[PBE] Ta Σ5(310) grain boundary with two B atoms: GB energy = -1.22 J m-2, work of separation W_sep = 5.01 J m-2, solute embrittlement potency (EP) = -1.78 eV per solute
[r²SCAN] SrPbAlNbO6 [Imm2, #44]: E_f = -2.56 eV per atom